r2SCAN meta-GGA predicts that orthorhombic Li₂In₃Sn₃ (Imm2, #44) has a root-mean-square Fermi velocity of 8.11 10⁵ m/s, a plasma frequency along a of 4.10 eV, a plasma frequency along b of 3.92 eV and a plasma frequency along c of 4.01 eV.

r2SCAN meta-GGA predicts that Zr₂InN MAX phase has a root-mean-square Fermi velocity of 4.77 10⁵ m/s, a plasma frequency along a of 3.80 eV, a plasma frequency along b of 3.80 eV and a plasma frequency along c of 3.50 eV.

r2SCAN meta-GGA gives monoclinic TiRe₂FeAl₂ (C2/m, #12) a root-mean-square Fermi velocity of 2.95 10⁵ m/s, a plasma frequency along a of 2.47 eV, a plasma frequency along b of 3.44 eV and a plasma frequency along c of 2.84 eV.

r2SCAN meta-GGA predicts that tetragonal MgNiPdSb (P4/nmm, #129) has a root-mean-square Fermi velocity of 6.32 10⁵ m/s and a ratio of the highest to the lowest plasma frequency of 1.10.

r2SCAN meta-GGA gives orthorhombic GaGe (Cmcm, #63) a root-mean-square Fermi velocity of 11.72 10⁵ m/s, a plasma frequency along a of 6.04 eV, a plasma frequency along b of 7.60 eV and a plasma frequency along c of 8.43 eV.

r2SCAN meta-GGA predicts that rhombohedral Ag₃Al (R3, #146) has a root-mean-square Fermi velocity of 7.11 10⁵ m/s, a plasma frequency along a of 3.53 eV, a plasma frequency along b of 3.53 eV and a plasma frequency along c of 3.52 eV.